First-principles data

With r²SCAN, we obtain for KLaO2 (R-3m) (partner: Al(001), face: (1 0 7)) a W_adh with Al(001) (DFT, r²SCAN) of 0.11 J m⁻².